First-principles data

## Cu2 La2 Mg1 O6 in I4/mmm
r2SCAN+U with the gap of HSE06, with independent particles results
193 nm k value of the film: 0.33
index of refraction of the film at 193 nm: 2.49

## Hf2ZnN in P63/mmc
r2SCAN+rVV10, with independent particles results
193 nm k value of the film: 1.61
index of refraction of the film at 193 nm: 2.18
absorber thickness for OD = 3 at λ = 193 nm: 65 nm

## In1 Sn7 Zr4 in I-4m2
r2SCAN, with independent particles results
193 nm k value of the film: 2.77
index of refraction of the film at 193 nm: 1.02
absorber thickness for OD = 3 at λ = 193 nm: 40 nm

## laitakarite (Bi4Se2S)
r2SCAN+D4, with independent particles results
193 nm k value of the film: 1.45
index of refraction of the film at 193 nm: 0.73